Calculated properties

Task: estimate the r2SCAN+rVV10 result for orthorhombic K₆Tl₂TaNbO₆F₆ [Amm2, orthorhombic].
Answer: unit cell volume (44 atoms) 752.0 Å³

Task: estimate the PBEsol+D3(BJ)+U result for tetragonal Mg₂CdZnTe₄ [I-42m, tetragonal].
Answer: unit cell volume 494.0 Å³ and number of formula units Z 2

Task: estimate the PET-OMat-S (machine-learned potential) result for cubic Gd₃InN [Pm-3m, cubic].
Answer: unit cell volume (5 atoms) 116.8 Å³

Task: estimate the r2SCAN+rVV10 result for orthorhombic NaMgScBr₆ [Fdd2, orthorhombic].
Answer: unit cell volume 2053 Å³, number of formula units Z 8 and volume per atom 28.52 Å³